Computed values

tetragonal TaBa₂O₄ [I4/mmm, no. 139]; DFT (r2SCAN); electric field gradient (EFG) V_zz at barium nuclei -3.74 ×10²¹ V/m²; quadrupole asymmetry parameter for barium 0.00; magnitude of the Ba quadrupole coupling constant 21.3 MHz; highest NQR transition frequency for Ba 10.7 MHz; electric field gradient (EFG) V_zz at tantalum nuclei -8.26 ×10²¹ V/m²; quadrupole asymmetry parameter for tantalum 0.00
ScZr2Ga2 [P4/mbm]; DFT (r2SCAN); electric field gradient (EFG) V_zz at scandium nuclei 2.30 ×10²¹ V/m²; quadrupole asymmetry parameter for scandium 0.00; magnitude of the Sc quadrupole coupling constant 12.2 MHz; highest NQR transition frequency for Sc 2.62 MHz; electric field gradient (EFG) V_zz at zirconium nuclei 5.53 ×10²¹ V/m²; quadrupole asymmetry parameter for zirconium 0.13
orthorhombic Al₄Au₃Ca₂Ge₂ [Cmmm, no. 65]; DFT (r2SCAN); electric field gradient (EFG) V_zz at calcium nuclei 1.08 ×10²¹ V/m²; quadrupole asymmetry parameter for calcium 0.59; magnitude of the Ca quadrupole coupling constant 1.07 MHz; highest NQR transition frequency for Ca 0.221 MHz; electric field gradient (EFG) V_zz at germanium nuclei 7.12 ×10²¹ V/m²
trigonal Sn₂AgNi [P3̄m1, no. 164]; DFT (r2SCAN); electric field gradient (EFG) V_zz at nickel nuclei -1.32 ×10²¹ V/m²; quadrupole asymmetry parameter for nickel 0.00; magnitude of the Ni quadrupole coupling constant 5.16 MHz; highest NQR transition frequency for Ni 2.58 MHz; electric field gradient (EFG) V_zz at silver nuclei -9.95 ×10²¹ V/m²; quadrupole asymmetry parameter for silver 0.00
tetragonal BiAg₂CaSb [P4/nmm, no. 129]; r2SCAN+rVV10; electric field gradient (EFG) V_zz at calcium nuclei 1.36 ×10²¹ V/m²; quadrupole asymmetry parameter for calcium 0.00; magnitude of the Ca quadrupole coupling constant 1.34 MHz; highest NQR transition frequency for Ca 0.288 MHz; electric field gradient (EFG) V_zz at bismuth nuclei -36.8 ×10²¹ V/m²; quadrupole asymmetry parameter for bismuth 0.00
C16H13ClN2S [P-1]; r2SCAN+rVV10; electric field gradient (EFG) V_zz at sulfur nuclei 16.2 ×10²¹ V/m²; quadrupole asymmetry parameter for sulfur 0.63; magnitude of the S quadrupole coupling constant 27.1 MHz; highest NQR transition frequency for S 14.4 MHz; electric field gradient (EFG) V_zz at chlorine nuclei 34.9 ×10²¹ V/m²; quadrupole asymmetry parameter for chlorine 0.14
tetragonal Pt₂MgAcLi [I4̄m2, no. 119]; DFT (r2SCAN); electric field gradient (EFG) V_zz at lithium nuclei 0.01 ×10²¹ V/m²; electric field gradient (EFG) V_zz at actinium nuclei 17.4 ×10²¹ V/m²; quadrupole asymmetry parameter for actinium 0.00; electric field gradient (EFG) V_zz at magnesium nuclei -0.23 ×10²¹ V/m²; quadrupole asymmetry parameter for magnesium 0.00; magnitude of the Mg quadrupole coupling constant 1.08 MHz
Cs2IF7 [C2/c]; DFT (r2SCAN); electric field gradient (EFG) V_zz at cesium nuclei 2.34 ×10²¹ V/m²; quadrupole asymmetry parameter for cesium 0.77; magnitude of the Cs quadrupole coupling constant 0.194 MHz; highest NQR transition frequency for Cs 0.039 MHz; electric field gradient (EFG) V_zz at iodine nuclei -7.70 ×10²¹ V/m²; quadrupole asymmetry parameter for iodine 0.60
TlC4O2F2 [P-1]; DFT (r2SCAN); electric field gradient (EFG) V_zz at thallium nuclei -6.95 ×10²¹ V/m²; quadrupole asymmetry parameter for thallium 0.89
orthorhombic NbYC₂ [Pnma, no. 62]; DFT (r2SCAN); electric field gradient (EFG) V_zz at yttrium nuclei 2.27 ×10²¹ V/m²; quadrupole asymmetry parameter for yttrium 0.76; electric field gradient (EFG) V_zz at niobium nuclei 7.27 ×10²¹ V/m²; quadrupole asymmetry parameter for niobium 0.64; magnitude of the Nb quadrupole coupling constant 56.3 MHz; highest NQR transition frequency for Nb 9.06 MHz
trigonal MoSrKCl₆ [P3̄1c, no. 163]; r2SCAN+U+rVV10; electric field gradient (EFG) V_zz at potassium nuclei 0.149 ×10²¹ V/m²; quadrupole asymmetry parameter for potassium 0.00; magnitude of the K quadrupole coupling constant 0.217 MHz; highest NQR transition frequency for K 0.108 MHz; electric field gradient (EFG) V_zz at strontium nuclei 3.66 ×10²¹ V/m²; quadrupole asymmetry parameter for strontium 0.00
Zr3RuRh2Ga3 [P-62m]; DFT (r2SCAN); electric field gradient (EFG) V_zz at zirconium nuclei -2.14 ×10²¹ V/m²; quadrupole asymmetry parameter for zirconium 0.21; magnitude of the Zr quadrupole coupling constant 9.10 MHz; highest NQR transition frequency for Zr 2.70 MHz; electric field gradient (EFG) V_zz at ruthenium nuclei 16.6 ×10²¹ V/m²; quadrupole asymmetry parameter for ruthenium 0.00
anhydrous carnotite (VUKO₆); DFT (r2SCAN); electric field gradient (EFG) V_zz at potassium nuclei -1.73 ×10²¹ V/m²; quadrupole asymmetry parameter for potassium 0.71; magnitude of the K quadrupole coupling constant 2.52 MHz; highest NQR transition frequency for K 1.36 MHz; electric field gradient (EFG) V_zz at uranium nuclei 90.5 ×10²¹ V/m²; quadrupole asymmetry parameter for uranium 0.25
orthorhombic AlRu₃Nb₂ [Cmmm, no. 65]; DFT (r2SCAN); electric field gradient (EFG) V_zz at niobium nuclei -1.40 ×10²¹ V/m²; quadrupole asymmetry parameter for niobium 0.22; magnitude of the Nb quadrupole coupling constant 10.8 MHz; highest NQR transition frequency for Nb 1.80 MHz; electric field gradient (EFG) V_zz at aluminum nuclei 0.96 ×10²¹ V/m²; quadrupole asymmetry parameter for aluminum 0.02
Cs3Cr2O8H [C2/m]; DFT (r2SCAN); electric field gradient (EFG) V_zz at chromium nuclei 2.26 ×10²¹ V/m²; quadrupole asymmetry parameter for chromium 0.02; magnitude of the Cr quadrupole coupling constant 8.19 MHz; highest NQR transition frequency for Cr 4.09 MHz; electric field gradient (EFG) V_zz at hydrogen nuclei 0.50 ×10²¹ V/m²; quadrupole asymmetry parameter for hydrogen 0.26
orthorhombic CdLuRbSe₃ [Cmcm, no. 63]; r2SCAN+rVV10; electric field gradient (EFG) V_zz at rubidium nuclei 1.85 ×10²¹ V/m²; quadrupole asymmetry parameter for rubidium 0.43; magnitude of the Rb quadrupole coupling constant 5.97 MHz; highest NQR transition frequency for Rb 3.07 MHz; electric field gradient (EFG) V_zz at lutetium nuclei 11.4 ×10²¹ V/m²; quadrupole asymmetry parameter for lutetium 0.22
beta-MoO₃; DFT (r2SCAN); electric field gradient (EFG) V_zz at molybdenum nuclei -9.19 ×10²¹ V/m²; quadrupole asymmetry parameter for molybdenum 0.79; magnitude of the Mo quadrupole coupling constant 4.89 MHz; highest NQR transition frequency for Mo 1.34 MHz
La12Ru6Sn [Im-3]; DFT (r2SCAN); electric field gradient (EFG) V_zz at lanthanum nuclei -12.3 ×10²¹ V/m²; quadrupole asymmetry parameter for lanthanum 0.32; magnitude of the La quadrupole coupling constant 61.4 MHz; highest NQR transition frequency for La 13.0 MHz; electric field gradient (EFG) V_zz at ruthenium nuclei 6.06 ×10²¹ V/m²; quadrupole asymmetry parameter for ruthenium 0.81
triclinic (C₆H₄S₄)(C₆O₂I₄) [P1̄, no. 2]; r2SCAN+rVV10; electric field gradient (EFG) V_zz at oxygen nuclei -15.7 ×10²¹ V/m²; quadrupole asymmetry parameter for oxygen 0.15; magnitude of the O quadrupole coupling constant 9.71 MHz; highest NQR transition frequency for O 2.90 MHz
orthorhombic C₅H₉NO₃S [P2₁2₁2₁, no. 19]; r2SCAN+rVV10; electric field gradient (EFG) V_zz at nitrogen nuclei -7.49 ×10²¹ V/m²; quadrupole asymmetry parameter for nitrogen 0.31; magnitude of the N quadrupole coupling constant 3.70 MHz; highest NQR transition frequency for N 3.06 MHz; electric field gradient (EFG) V_zz at sulfur nuclei -23.6 ×10²¹ V/m²; quadrupole asymmetry parameter for sulfur 0.66
BiMgIrO6 [P-31c]; DFT (r2SCAN); electric field gradient (EFG) V_zz at bismuth nuclei 20.5 ×10²¹ V/m²; quadrupole asymmetry parameter for bismuth 0.00; magnitude of the Bi quadrupole coupling constant 209 MHz; highest NQR transition frequency for Bi 34.8 MHz; electric field gradient (EFG) V_zz at magnesium nuclei 0.43 ×10²¹ V/m²; quadrupole asymmetry parameter for magnesium 0.00
orthorhombic AlZn₂PtLa [Imm2, no. 44]; DFT (r2SCAN); electric field gradient (EFG) V_zz at lanthanum nuclei 10.4 ×10²¹ V/m²; quadrupole asymmetry parameter for lanthanum 0.18; magnitude of the La quadrupole coupling constant 51.7 MHz; highest NQR transition frequency for La 11.0 MHz; electric field gradient (EFG) V_zz at aluminum nuclei 1.55 ×10²¹ V/m²; quadrupole asymmetry parameter for aluminum 0.83
cubic K₂Mg₂S₃O₁₂ [P2₁3, no. 198]; DFT (r2SCAN); electric field gradient (EFG) V_zz at sulfur nuclei 0.65 ×10²¹ V/m²; quadrupole asymmetry parameter for sulfur 0.94; magnitude of the S quadrupole coupling constant 1.09 MHz; highest NQR transition frequency for S 0.619 MHz
orthorhombic ZnTi₃ [Pmmn, no. 59]; DFT (r2SCAN); electric field gradient (EFG) V_zz at zinc nuclei 1.06 ×10²¹ V/m²; quadrupole asymmetry parameter for zinc 0.74; magnitude of the Zn quadrupole coupling constant 3.13 MHz; highest NQR transition frequency for Zn 0.863 MHz
PdCu2Au [I4/mmm]; DFT (r2SCAN); electric field gradient (EFG) V_zz at palladium nuclei 2.59 ×10²¹ V/m²; quadrupole asymmetry parameter for palladium 0.00; magnitude of the Pd quadrupole coupling constant 41.3 MHz; highest NQR transition frequency for Pd 12.4 MHz; electric field gradient (EFG) V_zz at copper nuclei -0.81 ×10²¹ V/m²; quadrupole asymmetry parameter for copper 0.00
monoclinic V₂OsRbO₈ [C2/m, no. 12]; DFT (r2SCAN); electric field gradient (EFG) V_zz at rubidium nuclei -3.07 ×10²¹ V/m²; quadrupole asymmetry parameter for rubidium 0.15; magnitude of the Rb quadrupole coupling constant 9.91 MHz; highest NQR transition frequency for Rb 4.97 MHz; electric field gradient (EFG) V_zz at vanadium nuclei 2.21 ×10²¹ V/m²; quadrupole asymmetry parameter for vanadium 0.94
tetragonal GaZrSc₂ [P4/mmm, no. 123]; DFT (r2SCAN); electric field gradient (EFG) V_zz at scandium nuclei 1.46 ×10²¹ V/m²; quadrupole asymmetry parameter for scandium 0.55; magnitude of the Sc quadrupole coupling constant 7.79 MHz; highest NQR transition frequency for Sc 1.62 MHz; electric field gradient (EFG) V_zz at zirconium nuclei -1.24 ×10²¹ V/m²; quadrupole asymmetry parameter for zirconium 0.00
Rb2CdUTe4 [P2/m]; r2SCAN+rVV10; electric field gradient (EFG) V_zz at cadmium nuclei 7.18 ×10²¹ V/m²; quadrupole asymmetry parameter for cadmium 0.22
cubic NbTi₇N₈ [Fm3̄m, no. 225]; DFT (r2SCAN); electric field gradient (EFG) V_zz at niobium nuclei 0.00 ×10²¹ V/m²
orthorhombic CoC₂N₄H₂ [Pnnm, no. 58]; DFT (r2SCAN); electric field gradient (EFG) V_zz at cobalt nuclei -14.4 ×10²¹ V/m²; quadrupole asymmetry parameter for cobalt 0.59; magnitude of the Co quadrupole coupling constant 146 MHz; highest NQR transition frequency for Co 30.2 MHz; electric field gradient (EFG) V_zz at carbon nuclei -3.28 ×10²¹ V/m²; quadrupole asymmetry parameter for carbon 0.25
tetragonal IrRhBaGe₂ [I4̄m2, no. 119]; DFT (r2SCAN); electric field gradient (EFG) V_zz at barium nuclei -12.7 ×10²¹ V/m²; quadrupole asymmetry parameter for barium 0.00; magnitude of the Ba quadrupole coupling constant 72.7 MHz; highest NQR transition frequency for Ba 36.4 MHz; quadrupole asymmetry parameter for rhodium 0.00
YbPtZn [Pnma]; DFT (r2SCAN); electric field gradient (EFG) V_zz at zinc nuclei -2.53 ×10²¹ V/m²; quadrupole asymmetry parameter for zinc 0.77; magnitude of the Zn quadrupole coupling constant 7.48 MHz; highest NQR transition frequency for Zn 2.05 MHz